{"compound": "RhPTe", "space_group": "Pbca", "method": "r2SCAN", "number of electrons in occupied 5p states per Te atom": 4.0, "normalized first moment of the occupied Te 5p projected density of states about the VBM [eV]": -3.76}